Computed values

Rb2Se3 (Cmc21), (110) surface, ending in Rb over Se and Se, from the bulk band edges | r2SCAN+rVV10 | surface electron affinity 3.1 eV
MnSn4Te5 (100) (#79), top layer SnTe, then MnTe, from the bulk band edges | HSE06 | surface electron affinity 3.9 eV
SnSO4 (101) (#62), top layer half a plane of Sn, then 2 O, from the bulk band edges | HSE06 | surface electron affinity 1.8 eV
NiInGaF6 (11-22) (#149), top layer F, then NiInGaF4, from the bulk band edges | HSE06 | surface electron affinity 2.5 eV